Computed values

According to r2SCAN, Co$_{2}$PdPtNi$_{8}$ in C2/m (remark: doubtful: the cells may be in different spin or electronic states, so their differences needn't come from the stated change) has an energy of mixing ΔE$_{mix}$ (reference states: CoPdNi$_{4}$ and CoPtNi$_{4}$, both in space group Cmmm) of -1.622 meV atom⁻¹.